CrTi₂N₃ (space group C2/m); PW91 (remark: other calculations of this phase find no net moment); magnetic moment 1.21 μB per formula unit
WRhO₄ (space group Cmmm); r²SCAN+U; total magnetic moment 0.00 μB per formula unit
ReMo₅Al₄N₁₂ (space group Amm2); PBEsol; magnetic moment 0.00 μB per formula unit
Co₃Ga₄P₆O₂₄ (space group P1̄); r²SCAN+U (remark: the magnetic order is undecided); total magnetic moment 3.00 μB/formula unit
ThGd₂CaAs₄ (space group Cmmm); r²SCAN+rVV10; total spin moment per formula unit 0.00 μB
LiSiS (space group R3̄m); r²SCAN+D4; magnetic moment 0.00 μB/formula unit
TiNi₂Si (space group Fm3̄m); PBE; net magnetic moment per formula unit 0.00 μB
TiOCl (space group Pmmn); MS2 (remark: in its own antiferromagnetic order); total magnetic moment per formula unit 0.00 μB
Li2ZnH4 (space group Fd-3m); r2SCAN; total spin moment 0.00 μB per formula unit
MnAu8Cu2 (space group C2/m); vdW-DF2 (remark: another spin order may be lower); total magnetic moment 3.96 μB per formula unit
Ag₃Ti₂CO₂ (space group R3̄m); PBEsol; total spin moment 0.00 μB/formula unit
Na2CeYSe4 (space group C2/m); PBEsol (remark: doubtful: the smearing may have much effect on the result; another spin order may be lower); total magnetic moment 1.00 μB per formula unit
Zr₂BO₈P (space group I4̄m2); r2SCAN; total spin moment 0.00 μB per formula unit
ZnCsPH₄Br₄ (space group P2₁/c); r2SCAN; magnetic moment per formula unit 0.00 μB
Mo₃Tl₃SbSe₃ (space group P6₃/m); r2SCAN; magnetic moment 0.00 μB/formula unit
wolframite-type MoNiO₄ (space group P2/c); r2SCAN (remark: not the ground state); magnetic moment 2.00 μB/formula unit
MoGa2B (space group P-1); r2SCAN; net moment 0.00 μB/formula unit
P-AuBr; r2SCAN; net moment per formula unit 0.00 μB
Ca3ZnCoO6 (space group C2/c); r²SCAN+U (remark: the magnetic order is undecided); magnetic moment per formula unit 3.00 μB
NiMnH₄ (space group Cmmm); revPBE (remark: another spin order may be lower); total magnetic moment 3.36 μB per formula unit
OsP₂ (space group Cmce); rev-vdW-DF2; magnetic moment per formula unit 0.00 μB
Rh₆Sc₂P (space group Fm3̄m); PBEsol; magnetic moment 0.00 μB per formula unit
Ga₄ZnP₄S (space group Imm2); r2SCAN; total spin moment 0.00 μB/formula unit
RbNaMg2F6 (space group P4mm); r2SCAN; net magnetic moment per formula unit 0.00 μB